Simulation summary

- LuGaF6 (No. 225): r2SCAN meta-GGA density 4.61 g/cm³, energy above competing phases 32 meV/atom, cohesive energy 5.17 eV/atom
- scheelite-type calcium molybdenum oxide (No. 88): DFT (PBE) formation energy -2.55 eV per atom; vs experiment: formation enthalpy = -369.5 kcal/mol (298 K)